r2SCAN+rVV10 gives C8H18Cu3N12O6S2 (P-1) a pressure derivative of the band gap of -103 meV/GPa, a theoretical band-gap deformation potential dE_g/d ln V of 1.36 eV, a theoretical derivative of the smallest direct gap with respect to ln V of 1.72 eV, a d(log moment)/d(log volume) of 0.02 and a bulk modulus B of 13.2 GPa.
r2SCAN gives Ag₃CrO₄F (P-43m) a pressure derivative of the band gap of -35.3 meV/GPa, a theoretical band-gap deformation potential dE_g/d ln V of 2.71 eV, a theoretical derivative of the smallest direct gap with respect to ln V of 2.68 eV and a bulk modulus B of 76.6 GPa.
r2SCAN+rVV10 predicts that C2H6CsF2Ga (C2/c) has a pressure derivative of the band gap of 241 meV/GPa, a theoretical band-gap deformation potential dE_g/d ln V of -2.50 eV, a theoretical derivative of the smallest direct gap with respect to ln V of -2.50 eV and a bulk modulus B of 10.4 GPa.
r2SCAN+rVV10 predicts that C5H13N3O5 (P21) has a pressure derivative of the band gap of 68.9 meV/GPa, a theoretical band-gap deformation potential dE_g/d ln V of -1.41 eV, a theoretical derivative of the smallest direct gap with respect to ln V of -1.36 eV and a bulk modulus B of 20.4 GPa.